Computed values

Task: estimate the r²SCAN+rVV10 result for ZnCr2Te4 (Fd-3m).
Answer: energy above hull 0.0 meV/atom, cohesive energy 3.22 eV/atom, states at Fermi level 0.02 per eV per atom, unenhanced Sommerfeld coefficient 0.42 mJ/(mol K²), density 6.19 g/cm³ and formation energy with spin-orbit coupling -0.472 eV/atom

Task: estimate the r²SCAN+rVV10 result for Y4SnAsSe2 (P2/m).
Answer: energy above hull 24 meV/atom, cohesive energy 5.40 eV/atom, states at Fermi level 0.24 per eV per atom, unenhanced Sommerfeld coefficient 4.56 mJ/(mol K²), density 5.74 g/cm³ and formation energy with spin-orbit coupling -1.734 eV/atom

Task: estimate the r2SCAN result for Zr2Ti3Rh (R-3m).
Answer: energy above hull 0.0 meV/atom, cohesive energy 5.51 eV/atom, states at Fermi level 1.13 per eV per atom, unenhanced Sommerfeld coefficient 16.02 mJ/(mol K²) and density 6.48 g/cm³

Task: estimate the r2SCAN result for ZnCu2Ba (Pmmn, #59).
Answer: energy above hull 20 meV/atom, cohesive energy 2.93 eV/atom, states at Fermi level 0.58 per eV per atom, unenhanced Sommerfeld coefficient 5.44 mJ/(mol K²) and density 6.12 g/cm³

Task: estimate the r2SCAN result for Pd6NiMn5 (Immm, #71).
Answer: energy above hull 31 meV/atom, cohesive energy 4.24 eV/atom, states at Fermi level 0.39 per eV per atom, unenhanced Sommerfeld coefficient 10.9 mJ/(mol K²) and density 9.33 g/cm³

Q: What does r²SCAN+rVV10 give for CsN2H6Te (C2/c, #15)?
A: The energy above hull is 18 meV/atom, the cohesive energy is 3.18 eV/atom, the states at Fermi level is 0.013 per eV per atom, the unenhanced Sommerfeld coefficient is 0.3 mJ/(mol K²), the density is 3.31 g/cm³ and the formation energy with spin-orbit coupling is -0.493 eV/atom.

Task: estimate the r²SCAN+rVV10 result for HfU2K2S6 (C2/m, #12).
Answer: energy above hull 33 meV/atom, cohesive energy 5.33 eV/atom, states at Fermi level 0.08 per eV per atom, unenhanced Sommerfeld coefficient 2.0 mJ/(mol K²), density 5.11 g/cm³ and formation energy with spin-orbit coupling -1.770 eV/atom

Task: estimate the r2SCAN result for Pd9Mn2Sc (P4/mmm, #123).
Answer: energy above hull 5 meV/atom, cohesive energy 4.48 eV/atom, states at Fermi level 0.71 per eV per atom, unenhanced Sommerfeld coefficient 20.0 mJ/(mol K²) and density 10.17 g/cm³

Task: estimate the r²SCAN+rVV10 result for HgH2F3 (P21/m, #11).
Answer: energy above hull 34 meV/atom, cohesive energy 2.89 eV/atom, states at Fermi level 0.03 per eV per atom, unenhanced Sommerfeld coefficient 0.48 mJ/(mol K²), density 6.12 g/cm³ and formation energy with spin-orbit coupling -1.538 eV/atom

Q: What does r2SCAN give for AuIr2RhLa6 (R3, #146)?
A: The energy above hull is 60 meV/atom, the cohesive energy is 5.37 eV/atom, the states at Fermi level is 0.65 per eV per atom, the unenhanced Sommerfeld coefficient is 15.4 mJ/(mol K²), the density is 8.00 g/cm³ and the formation energy with spin-orbit coupling is -0.684 eV/atom.

Q: What does r2SCAN give for CoMnTa2 (Fm-3m, #225)?
A: The energy above hull is 46 meV/atom, the cohesive energy is 6.11 eV/atom, the states at Fermi level is 0.31 per eV per atom, the unenhanced Sommerfeld coefficient is 2.96 mJ/(mol K²), the density is 13.82 g/cm³ and the formation energy with spin-orbit coupling is -0.154 eV/atom.

Q: What does r2SCAN give for AlPt6Ba2P (R-3m, #166)?
A: The energy above hull is 36 meV/atom, the cohesive energy is 5.43 eV/atom, the states at Fermi level is 0.31 per eV per atom, the unenhanced Sommerfeld coefficient is 7.4 mJ/(mol K²), the density is 11.84 g/cm³ and the formation energy with spin-orbit coupling is -0.869 eV/atom.

Task: estimate the r2SCAN result for SrCa2Ni2 (C2/c).
Answer: energy above hull 131 meV/atom, cohesive energy 3.01 eV/atom, states at Fermi level 0.70 per eV per atom, unenhanced Sommerfeld coefficient 8.30 mJ/(mol K²) and density 3.39 g/cm³

Task: estimate the r2SCAN result for Zn8TiZr3 (P3m1, #156).
Answer: energy above hull 8 meV/atom, cohesive energy 3.14 eV/atom, states at Fermi level 0.47 per eV per atom, unenhanced Sommerfeld coefficient 13.3 mJ/(mol K²) and density 7.24 g/cm³

Task: estimate the r2SCAN result for ScAuSi (P-62m).
Answer: energy above hull 9 meV/atom, cohesive energy 4.84 eV/atom, states at Fermi level 0.22 per eV per atom, unenhanced Sommerfeld coefficient 1.53 mJ/(mol K²), density 8.61 g/cm³ and formation energy with spin-orbit coupling -0.820 eV/atom

Q: What does r2SCAN give for MoLaON2 (P21/c, #14)?
A: The energy above hull is 0.0 meV/atom, the cohesive energy is 6.17 eV/atom, the states at Fermi level is 0.14 per eV per atom, the unenhanced Sommerfeld coefficient is 1.65 mJ/(mol K²) and the density is 7.28 g/cm³.